Computed values

formula  symmetry  case  functional  remark  result
YHg  Pm3̄m, cubic  -  Eliashberg theory (on r2SCAN's linear response, with PBEsol's spin-orbit correction)  -  Sommerfeld constant from r2SCAN with any spin-orbit coupling correction included 4.53 mJ/(mol K²); T_c (anisotropic Eliashberg, r2SCAN, any SOC correction included) 1.0 K; EPC constant λ 0.57; isotropic Eliashberg T_c 1.0 K; clean-limit London penetration depth 53 nm; clean-limit coherence length (r2SCAN, with any SOC correction) 533 nm
HgCd₂Te₃  Cmc2₁, orthorhombic  free carriers (electrons)  r2SCAN + SOC  The undoped crystal's own electrons and holes change the coefficient by 10 μV/K or more up to 10¹⁸ per cm³ at 900 K, and the second set's often at heavier doping and lower temperature too. Those values hang on the gap, and on giving electrons and holes the same relaxation time. r2SCAN usually makes a gap too narrow. HSE06 gives these bands a gap of 0.76 eV  900 K Seebeck coefficient when doped to 1e+18 carriers per cubic centimeter -233 uV/K; 900 K Seebeck coefficient when doped to 1e+19 carriers per cubic centimeter -132 uV/K
RbSr₂PuO₅  Immm, orthorhombic  -  r2SCAN  -  net magnetic moment μ 0.00 μB/atom
BiTa₇O₁₉  P6̄c2, hexagonal  tin substitutional on bismuth  r2SCAN with HSE06 band edges  -  zero-phonon transition energy for electron capture by the q = 0 defect 2.41 eV; d_FC (electron capture, initial charge state 0) 1.09 eV; average phonon energy ⟨ħω⟩ for electron trapping at a defect of charge 0 56 meV; classical barrier for electron capture by multiphonon emission at a center of charge 0 0.40 eV; emission peak energy for radiative electron capture in charge state 0 1.32 eV; emission linewidth at 300 K for electron capture by the 0 charge state 0.65 eV